formula	space group	theory	heat of formation [eV atom⁻¹]
KTb2NiO5	No. 62	r2SCAN+U	-2.73
SrCN3H3	No. 176	DFT-PBE	-0.52
Cu4TiSe4	No. 215	DFT (r2SCAN)	-0.58
Y2Co2H7	No. 12	DFT (r2SCAN)	-0.55
CaPt4Cd4	No. 139	DFT-PBE	-0.29
Zr3Ti3Si2B	No. 189	DFT-PBE	-0.70
SrAlAsS	No. 156	hybrid DFT (HSE06)	-1.32
LiVF3	Fddd	r2SCAN+rVV10	-3.07
Cu3HgTeI3	No. 20	r2SCAN+rVV10	-0.16
TaHf2C3	P-3m1	AM05	-0.92
YIr2Si2	No. 139	PBEsol+SOC	-1.11
BaPoO3	No. 148	DFT (r2SCAN)	-1.93
Be4P6N12Te	No. 217	DFT (r2SCAN)	-0.85
LiCrS2	R-3m	DFT-PBE	-1.00
TiTaS4	No. 164	DFT (r2SCAN)	-1.34
LiLu2TaO6	No. 146	r2SCANh	-3.38